First-principles data

NaO9W3 in P-3m1, no. 164, substrate: LaAlO3(001) by r2SCAN => misfit strain for the best simple match to cubic LaAlO3(001) 0.9 %, minimal coincident interface area with cubic LaAlO3(001) within 2% mismatch 43 Å²